Calculated properties

Within r2SCAN, ReMnO₅ [C2/c] is found to have an elongation of the equilibrium shape of 2.43, a flatness of the equilibrium shape of 1.39, a share of the equilibrium shape on its main form of face of 69 %, a mean surface energy of the equilibrium shape of 0.24 J/m², a formation energy of a 5 nm particle of -1.721 eV per atom and a sphericity of the equilibrium shape of 0.75. GaIrY [Pnma] was studied in r2SCAN, where its elongation of the equilibrium shape equals 1.03, its flatness of the equilibrium shape equals 1.126, its share of the equilibrium shape on its main form of face equals 24 %, its mean surface energy of the equilibrium shape equals 1.40 J/m², its formation energy of a 5 nm particle equals -0.736 eV per atom and its sphericity of the equilibrium shape equals 0.96. V₂Ti₂C₃ [C2/m] was studied in r2SCAN, where its elongation of the equilibrium shape equals 1.04, its flatness of the equilibrium shape equals 1.04, its share of the equilibrium shape on its main form of face equals 64.1 %, its mean surface energy of the equilibrium shape equals 2.23 J/m², its formation energy of a 5 nm particle equals -0.601 eV per atom and its sphericity of the equilibrium shape equals 0.83.